[PBEsol] CoGe [No. 194], wurtzite starting geometry: formation energy per atom = 0.24 eV per atom
[r2SCAN+rVV10 with HSE06 band edges] tetragonal Mo2B(001)/monoclinic ZnAs2(100) (remark: this method failed a lab check: a barrier's change between two metals on one substrate): n-type Schottky barrier = 0.61 eV, p-type Schottky barrier = 0.27 eV
[r2SCAN] Au6Cu5Mn [No. 10]: net spin moment = 0.00 μB per atom
[r2SCAN] Nb4ZnLi3O12(010) [No. 1]: surface energy per unit area = 1.27 J/m²
[HSE06] SnCrPdO6 [No. 102]: high-frequency relative permittivity = 7.37, n = 2.72, birefringence δ = 0.126, sub-bandgap reflectance = 0.213, electronic dipole polarizability = 15.6 Å³ per formula unit
[r2SCAN+rVV10] GdNaCl4 [No. 2]: E_hull = 8 meV/atom, cohesive energy (E_coh) = 4.28 eV per atom, crystallographic density Dx = 3.59 g cm⁻³
[r2SCAN] PdSr2Ba2 [No. 123]: interband contribution to ε2 at 3 eV = 5.6, interband contribution to ε2 at 5 eV = 1.8
[r2SCAN] zinc-blende ZnS: directionally averaged linear thermal expansion coefficient αL at 1000 K = 8.2 10⁻⁶/K, directionally averaged linear thermal expansion coefficient αL at 1300 K = 8.3 10⁻⁶/K